First-principles data

Compound  Symmetry  Functional  Remark  Result
CuInZrTe4  Pm  r2SCAN+rVV10  -  volume of the unit cell 440.3 Å³; number of formula units Z 2
USeI  Pmmn  r2SCAN+rVV10  -  volume of the unit cell 227.4 Å³; number of formula units Z 2
Y2ScRu  Pnma  r²SCAN  -  volume of the unit cell 401.1 Å³; number of formula units Z 4
MgZn3O4  P-4m2  GGA-PBEsol  -  volume of the unit cell 94.38 Å³; number of formula units Z 1
zinc-blende InP  F-43m  TM  -  volume of the unit cell (Z = 4) 203.1 Å³
Mg3Cu4Ga  I4/mmm  r2SCAN+SOC  -  volume of the unit cell 231.2 Å³; number of atoms in the cell 16; volume per atom 14.45 Å³
MnB8C6  Imma  GGA-PBE  -  volume of the unit cell 420.0 Å³; number of formula units Z 4
KSCN (potassium thiocyanate)  Cm  r²SCAN  -  volume of the unit cell (8 atoms) 203.0 Å³; volume per atom 25.38 Å³
MgNi4O8  R-3m  r2SCAN+U  -  volume of the unit cell (hexagonal axes) 400.9 Å³; number of formula units Z 3; volume per atom 10.28 Å³
PdTe2 (palladium ditelluride)  P-3m1  optB86b-vdW  -  volume of the unit cell 73.95 Å³; number of atoms in the cell 3; volume per atom 24.65 Å³
CsCaH3 (cesium calcium hydride)  Pm-3m  GGA-PBE  -  volume of the unit cell 98.81 Å³; number of atoms in the cell 5
ZnCd5O6  R32  r²SCAN  -  volume of the unit cell (hexagonal axes) 528.1 Å³; number of atoms in the cell 36; volume per atom 14.67 Å³
Ga2AlBN4  P-42m  r²SCAN  -  volume of the unit cell (Z = 1) 76.92 Å³; volume per atom 9.615 Å³
BiTeI (bismuth telluroiodide)  P3m1  PET-OMat-S+D3(BJ) (machine-learned potential)  -  volume of the unit cell (3 atoms) 112.1 Å³
Hf4MnNiP2  Pm  r²SCAN  -  volume of the unit cell 131.9 Å³; number of atoms in the cell 8; volume per atom 16.49 Å³
HfSi (hafnium monosilicide)  Cmmm  PW91  -  volume of the unit cell 71.40 Å³; number of formula units Z 2
ScGaAl  Pmma  HSE  -  volume of the unit cell (6 atoms) 107.6 Å³
Mn2PtGa  Pmmm  MACE-MPA-0 (machine-learned potential)  -  volume of the unit cell 57.23 Å³; number of atoms in the cell 4
SrGaTaSe5  C2/c  vdW-DF-cx  -  volume of the unit cell (Z = 4) 843.3 Å³; volume per atom 26.35 Å³
Mg6BiSbN  F-43m  GGA-PBEsol  -  volume of the unit cell (36 atoms) 712.6 Å³
NeArAs4O6  Cm  vdW-DF3-opt2  -  volume of the unit cell 460.3 Å³; number of formula units Z 2
MoTaN  P4/nmm  r²SCAN  -  volume of the unit cell (6 atoms) 75.96 Å³
Nb3CN2  C2/m  PET-OMAD-S (machine-learned potential)  -  volume of the unit cell (24 atoms) 257.5 Å³; volume per atom 10.73 Å³
cubic perovskite barium titanate  -  PET-OMat-S (machine-learned potential)  -  volume of the unit cell (Z = 1) 65.62 Å³
SnZnSe2  R3m  rev-vdW-DF2  -  volume of the unit cell (hexagonal axes, 12 atoms) 331.8 Å³
ScZrRu2  Fm-3m  r²SCAN  -  volume of the unit cell 268.7 Å³; number of atoms in the cell 16
TcHBrCl6  P1  r2SCAN+rVV10  -  volume of the unit cell 235.1 Å³; number of formula units Z 1
IrSb2O5  P2_1/c  r2SCAN+rVV10  -  volume of the unit cell 783.4 Å³; number of formula units Z 8; volume per atom 12.24 Å³
3R-niobium disulfide  R3m  LDA  -  volume of the unit cell (hexagonal axes) 162.1 Å³; number of formula units Z 3; volume per atom 18.01 Å³
HfNbO4  P2_1  GGA-PBE  -  volume of the unit cell (12 atoms) 136.2 Å³
PtS2 (platinum disulfide)  P-3m1  r2SCAN+rVV10  doubtful: it relaxed to a cell whose proportions differ from the given one's by over 8%  volume of the unit cell 56.09 Å³; number of formula units Z 1
CaSb2S4  R-3m  BEEF-vdW  -  volume of the unit cell (hexagonal axes) 544.8 Å³; number of atoms in the cell 21